Calculated properties

compound  space group  theory  unit cell volume [Å³]  number of atoms in the cell
orthorhombic Ge<sub>9</sub>C  Imm2, no. 44  DFT-r2SCAN  406.6  20